Computed values

Calculations on Pm-3m NbIr3(100) on F-43m BeTe(100), fit 2 with r2SCAN+rVV10 (remark: this method failed a lab check: work of separation) yield a work of separation of 3.07 J/m².
With r2SCAN+rVV10, we obtain for Na3OCl(100) on CaMg2N2(0001) a work of separation of 0.929 J/m², a shortest distance across of 2.04 Å and an interface dipole of -0.707 eV.
Calculations on P4/nmm WO3(001) on P4/nmm BiOF(001) with r2SCAN+rVV10 yield a work of separation of 0.277 J/m², a shortest distance across of 2.67 Å and an interface dipole of -0.0942 eV.
With r2SCAN+rVV10, we obtain for Hf3AlN(001) on TiSi(001) a work of separation of 2.93 J/m², a shortest distance across of 2.47 Å and a contact potential of 0.0394 eV.